First-principles data

Within HSE06, Sc_Hf in Ca2Al2Hf2O9 in #60 is found to have a charge-state transition level (−/0) referenced to the VBM of 0.93 eV and a charge-state transition level (−/0) under the CBM of 5.91 eV.
Within HSE06, Cd on Cu's site in stannite Cu2CdSiTe4 in I-42m is found to have a charge-state transition level (0/+) referenced to the VBM of 1.27 eV and a charge-state transition level (0/+) under the CBM of 0.02 eV.